## monoclinic PrS6TbYb2 (space group P2_1/m), T/K = 600
r2SCAN+rVV10 results
force from third-order IFCs as % of that from second-order IFCs at classical thermal displacements: 27
percentage contribution of four-phonon processes to the scattering of heat-carrying phonons: 9
coherences' conductivity κ_C as a percentage of total lattice thermal conductivity: 9

## monoclinic GaLa2N3 (space group C2/c), T/K = 600
r2SCAN meta-GGA results
force from third-order IFCs as % of that from second-order IFCs at classical thermal displacements: 21
percentage contribution of four-phonon processes to the scattering of heat-carrying phonons: 15
coherences' conductivity κ_C as a percentage of total lattice thermal conductivity: 36

## monoclinic F5YZn (space group C2/c), T/K = 300
r2SCAN meta-GGA results
force from third-order IFCs as % of that from second-order IFCs at classical thermal displacements: 21
percentage contribution of four-phonon processes to the scattering of heat-carrying phonons: 26
coherences' conductivity κ_C as a percentage of total lattice thermal conductivity: 28

## hexagonal GaOSbSr (space group P6_3mc), T/K = 300
r2SCAN meta-GGA results
force from third-order IFCs as % of that from second-order IFCs at classical thermal displacements: 20
percentage contribution of four-phonon processes to the scattering of heat-carrying phonons: 9
coherences' conductivity κ_C as a percentage of total lattice thermal conductivity: 1

## rhombohedral GaNi2O6Sb (space group R3), T/K = 600
r2SCAN+U results
force from third-order IFCs as % of that from second-order IFCs at classical thermal displacements: 20
percentage contribution of four-phonon processes to the scattering of heat-carrying phonons: 8
coherences' conductivity κ_C as a percentage of total lattice thermal conductivity: 8

## trigonal Ca4O9Ta2 (space group P-3c1), T/K = 600
r2SCAN meta-GGA results
force from third-order IFCs as % of that from second-order IFCs at classical thermal displacements: 22
percentage contribution of four-phonon processes to the scattering of heat-carrying phonons: 8
coherences' conductivity κ_C as a percentage of total lattice thermal conductivity: 25

## rhombohedral O6RhSr3Y (space group R-3c), T/K = 300
r2SCAN meta-GGA results
force from third-order IFCs as % of that from second-order IFCs at classical thermal displacements: 14
percentage contribution of four-phonon processes to the scattering of heat-carrying phonons: 6
coherences' conductivity κ_C as a percentage of total lattice thermal conductivity: 8

## orthorhombic CoCr2S3Se (space group Imm2), T/K = 600
r2SCAN meta-GGA results
force from third-order IFCs as % of that from second-order IFCs at classical thermal displacements: 24
percentage contribution of four-phonon processes to the scattering of heat-carrying phonons: 7
coherences' conductivity κ_C as a percentage of total lattice thermal conductivity: 3

## CoMnAlO4 (space group P4122), at 300 K
r2SCAN+U results
force from third-order IFCs as % of that from second-order IFCs at classical thermal displacements: 15
percentage contribution of four-phonon processes to the scattering of heat-carrying phonons: 2
coherences' conductivity κ_C as a percentage of total lattice thermal conductivity: 4

## tetragonal OSbYZn (space group P4/nmm), T/K = 300
r2SCAN meta-GGA results
force from third-order IFCs as % of that from second-order IFCs at classical thermal displacements: 19
percentage contribution of four-phonon processes to the scattering of heat-carrying phonons: 13
coherences' conductivity κ_C as a percentage of total lattice thermal conductivity: 6

## Na2PdH4 (space group I4/mmm), at 300 K
r2SCAN meta-GGA results
force from third-order IFCs as % of that from second-order IFCs at classical thermal displacements: 23
percentage contribution of four-phonon processes to the scattering of heat-carrying phonons: 14
coherences' conductivity κ_C as a percentage of total lattice thermal conductivity: 6

## SrMo2O4(AsO4)2 (space group P21/c), at 300 K
r2SCAN meta-GGA results
force from third-order IFCs as % of that from second-order IFCs at classical thermal displacements: 14
percentage contribution of four-phonon processes to the scattering of heat-carrying phonons: 14
coherences' conductivity κ_C as a percentage of total lattice thermal conductivity: 26